r2SCAN meta-GGA gives the Ga$_{2}$V$_{5}$C$_{3}$ (0001) surface (R-3m) (terminated by Ga over V, C and V and, on the other side, terminated by V over C) a mean surface energy of 2.40 J/m² and a mean tensile surface stress averaged over directions of 0.6 N/m.

r2SCAN meta-GGA gives the Ir$_{19}$Mg$_{10}$B$_{16}$ (211) surface (I-43m) (terminated by 2 B over Mg$_{6}$Ir$_{2}$ and, on the other side, terminated by B over B and Mg$_{2}$Ir$_{2}$) a mean surface energy of 1.93 J/m² and a mean tensile surface stress averaged over directions of 1.1 N/m.

r2SCAN meta-GGA predicts that the Ti$_{2}$CO (0001) surface (R3m) (terminated by a half-occupied layer of O over Ti) has a mean surface energy of 1.93 J/m² and a mean tensile surface stress averaged over directions of -1.4 N/m.

r2SCAN meta-GGA predicts that the (20-1) surface of Sc2Cu2Zn3 (C2/m) (ending in Sc over Sc and, on the other side, ending in Zn over Cu) has a mean surface energy of 1.48 J/m² and a mean tensile surface stress averaged over directions of 0.5 N/m.

r2SCAN meta-GGA predicts that the Cu$_{8}$O$_{7}$ (001) surface (Cm) (terminated by O over O and Cu and, on the other side, terminated by O over 4 Cu) has a mean surface energy of 0.91 J/m² and a mean tensile surface stress averaged over directions of 1.7 N/m.

r2SCAN meta-GGA gives the AlNb$_{3}$C (001) surface (Cmcm) (terminated by Nb over C and, on the other side, terminated by NbAl over Nb) a mean surface energy of 2.50 J/m² and a mean tensile surface stress averaged over directions of 3.6 N/m.

r2SCAN meta-GGA gives the (111) surface of inverse Heusler Fe2CoSi (F-43m) (ending in half a plane of Fe over Si and, on the other side, ending in half a plane of Fe over Fe and Co) a mean surface energy of 2.53 J/m² and a mean tensile surface stress averaged over directions of 1.9 N/m.

r2SCAN+rVV10 gives the La$_{3}$Se$_{4}$ (110) surface (I-43d) (terminated by a half-occupied layer of La over Se) a mean surface energy of 0.92 J/m² and a mean tensile surface stress averaged over directions of 0.1 N/m.